DFT results

We ran r2SCAN meta-GGA on Ge$_{2}$SiS$_{6}$ in Ibam (remark: has imaginary modes; without LO-TO splitting) and found that its maximum zone-center phonon frequency (no LO-TO splitting) is 599 cm-1.